Within r²SCAN shifted to the HSE06 gap, Ag2HgGeS4 [I-42m] is found to have a zero-frequency electronic refractive index of 2.65, a high-frequency dielectric constant of 7.04, an optical constant n at 589 nm of 2.83, a birefringence in the long-wavelength limit of 0.013, a birefringence at 589 nm of 0.136 and an optical absorption edge at 1 μm⁻¹ (direct transitions only) of 1.25 eV.

The (100) surface of SrTcO3 [C2/m] (12.2 Å film) was studied in SOGGA (remark: doubtful: it includes the strain energy of another functional's geometry), where its surface formation energy equals 0.46 J/m^2.

Within HSE06 hybrid DFT, AgInTe2(110) on top of InGaSb2(112) [zincblende (110)], coincidence cell 2 (remark: not checked against measurements) is found to have a valence band discontinuity ΔEv (positive if higher in AgInTe2) of -0.54 eV and a conduction band discontinuity ΔEc (positive if higher in AgInTe2) of 0.15 eV.

Within r²SCAN+rVV10 with HSE06 band edges, Pa-3 PdSb2(100) on Fm-3m SrPo(100) (remark: this method failed a lab check: a barrier's change between two metals on one substrate) is found to have a barrier height ΦBn of 1.52 eV and a barrier height ΦBp of -0.03 eV.